Simulation summary

monoclinic MgZr3N (C2/m) / r2SCAN meta-GGA / plasma frequency: 2.11 eV / rms Fermi velocity: 2.36 ×10⁵ m/s / resistivity times mean free path: 28.6 ×10⁻¹⁶ Ω m² / lowest plasma frequency: 1.81 eV / highest plasma frequency: 2.47 eV / resistivity times mean free path along best axis: 22.7 ×10⁻¹⁶ Ω m²
triclinic Eu2As6O11 (P1) / r2SCAN meta-GGA / electrons per atom (filled shells, Eu 5d): 0.7 / band centre from the valence band top (filled shells, Eu 5d): -6.37 eV / electrons per atom (filled shells, Eu 4f): 6.9 / band centre from the valence band top (filled shells, Eu 4f): -0.19 eV / electrons per atom (filled shells, As 4s): 1.3 / band centre from the valence band top (filled shells, As 4s): -10.56 eV